tungsten trioxide (WO$_3$) (P-42$_1$m) / r2SCAN with spin–orbit coupling / valence spin splitting: 0.00 meV / conduction spin splitting: 0.00 meV
Sr$_2$CaSnH$_2$ (strontium calcium tin hydride) (Cmcm) / r2SCAN with spin–orbit coupling / valence spin splitting: 0.00 meV / valence spin splitting coefficient α: 0.00 eV Å / conduction spin splitting: 0.00 meV / conduction spin splitting coefficient α: 0.00 eV Å
Mg3(PO4)2 (P-1) / r2SCAN with spin–orbit coupling / valence spin splitting: 0.00 meV / valence spin splitting coefficient α: 0.00 eV Å / conduction spin splitting: 0.00 meV / conduction spin splitting coefficient α: 0.00 eV Å
(N$_2$H$_6$)Br$_2$·2H$_2$O (P2$_1$/c) / r2SCAN with spin–orbit coupling / valence spin splitting: 0.00 meV / valence spin splitting coefficient α: 0.00 eV Å / conduction spin splitting: 0.00 meV / conduction spin splitting coefficient α: 0.00 eV Å